According to r2SCAN+rVV10, C6H9CdCl2N3S [P-1] has an E_above_hull of 221 meV atom⁻¹, a crystal binding energy relative to isolated atoms of 4.29 eV atom⁻¹ and a density of 2.17 g/cm³. At the r2SCAN+rVV10 level, Tl2PbZrTe4 [C2/c] shows an E_above_hull of 0.0 meV atom⁻¹, a crystal binding energy relative to isolated atoms of 3.64 eV atom⁻¹, a density of 7.58 g/cm³ and an E_form (SOC) of -0.610 eV atom⁻¹. According to DFT-r2SCAN, ZnPuF₆·3H₂O [#15] has an E_above_hull of 0.0 meV atom⁻¹, a crystal binding energy relative to isolated atoms of 4.08 eV atom⁻¹, a density of 4.83 g/cm³ and an E_form (SOC) of -2.180 eV atom⁻¹. At the r2SCAN+U level, SnVO(PO4) [P-1] shows an E_above_hull of 0.0 meV atom⁻¹, a density of 4.60 g/cm³ and an E_form (SOC) of -2.299 eV atom⁻¹. At the r2SCAN+rVV10 level, C₁₂H₁₄CuF₃O₂ [#2] shows an E_above_hull of 259 meV atom⁻¹, a crystal binding energy relative to isolated atoms of 4.65 eV atom⁻¹ and a density of 1.71 g/cm³. At the r2SCAN+U level, LiCrO₂ [#227] shows an E_above_hull of 0.0 meV atom⁻¹ and a density of 4.34 g/cm³. According to r2SCAN+rVV10, Tl₂UPuSe₄ [#10] has an E_above_hull of 2 meV atom⁻¹, a crystal binding energy relative to isolated atoms of 4.45 eV atom⁻¹, a density of 8.35 g/cm³ and an E_form (SOC) of -1.239 eV atom⁻¹. According to r2SCAN+U+rVV10, FeNpBr₆ [#162] has an E_above_hull of 0.0 meV atom⁻¹, a density of 5.06 g/cm³ and an E_form (SOC) of -1.312 eV atom⁻¹.